{"compound": "barium strontium silicide (Ba3Sr5Si16)", "space_group": "Pm, No. 6", "method": "PET-OMAD-S (machine-learned potential)", "volume of the conventional unit cell [Å³]": 621.7, "number of formula units Z": 1}
{"compound": "cesium manganese bromide (Cs3MnBr7)", "space_group": "P4/mbm, No. 127", "method": "r2SCAN+U+rVV10", "volume of the unit cell [Å³]": 790.0, "number of formula units Z": 2, "volume per atom [Å³]": 35.91}
{"compound": "HfN (hafnium(III) nitride)", "space_group": "P63/mmc, No. 194", "method": "DFT-r2SCAN", "conventional cell volume [Å³]": 46.03, "number of formula units Z": 2}
{"compound": "stannite SnCdAg2Se4", "method": "MS1", "volume of the unit cell (Z = 2) [Å³]": 450.3}